We ran MACE-MPA-0+D3(BJ) (machine-learned potential) on BiSb3S4Te2 [Cm] and found that its volume of the unit cell (20 atoms) is 531.2 Å³.
We ran r2SCAN on BaLaCoRuO6 [I-4] and found that its volume of the unit cell (Z = 2) is 250.6 Å³.